1. YAl3C3 [#194]: r2SCAN+rVV10 unit cell volume 174.3 Å³, number of atoms in the cell 14
2. BaZnGa2 [#63]: PET-OMAD-S (machine-learned potential) unit cell volume 373.8 Å³, number of formula units Z 4